crystal  method  result
SiO2(001) [P4_12_12]/MgIn2S4(100) junction  r2SCAN+rVV10  shortest film–substrate distance 1.88 angstrom
FeNi3(100)/Ba3SiO5(001) junction  r2SCAN+rVV10  shortest film–substrate distance 1.90 angstrom; interface dipole (ID) 3.77 eV
RuAl(110)/InOF(101) junction  r2SCAN+rVV10  shortest film–substrate distance 1.86 angstrom; interface dipole (ID) -0.19 eV
Nb6C5(11-1)/SrS(100) junction  r2SCAN+rVV10  shortest film–substrate distance 2.64 angstrom; interface dipole (ID) 1.81 eV
Pbcn FeAl3Si2(001) on Pbcn CaB2O4(101)  r2SCAN+rVV10  shortest film–substrate distance 1.80 angstrom; interface dipole (ID) 1.56 eV
P63/mmc Hf(10-11) on F-43m ZnSe(110)  r2SCAN+rVV10  shortest film–substrate distance 2.69 angstrom; interface dipole (ID) -0.0102 eV
TaP(101)/YPO4(100) junction  r2SCAN+rVV10  shortest film–substrate distance 2.16 angstrom; interface dipole (ID) 0.591 eV
TaAs(001)/LaSe(100) junction  r2SCAN+rVV10  shortest film–substrate distance 2.58 angstrom
CuSe2(010)/SnO2(101) junction  r2SCAN+rVV10  shortest film–substrate distance 1.83 angstrom; interface dipole (ID) -0.821 eV
SrPd5(0001)/AlP(110) junction  r2SCAN+rVV10  shortest film–substrate distance 2.26 angstrom; interface dipole (ID) 0.0962 eV
SrPd2(100)/NaBr(100) junction  r2SCAN+rVV10  shortest film–substrate distance 2.80 angstrom; interface dipole (ID) 1.07 eV
TaB2(0001)/YFeO3(110) junction  r2SCAN+rVV10  shortest film–substrate distance 1.96 angstrom; interface dipole (ID) 1.87 eV
InTe(111)/Bi2Te3(0001) junction  r2SCAN+rVV10  shortest film–substrate distance 3.26 angstrom
Nb(110)/Y2GeO5(20-1) junction  r2SCAN+rVV10  shortest film–substrate distance 2.00 angstrom; interface dipole (ID) 1.40 eV
Ti2AlN(0001)/In4Sn3O12(001) junction  r2SCAN+rVV10  shortest film–substrate distance 1.94 angstrom; interface dipole (ID) 0.152 eV
Ag(100)/AgCuS(110) junction, coincidence cell 3  r2SCAN+rVV10  shortest film–substrate distance 2.67 angstrom; interface dipole (ID) -0.254 eV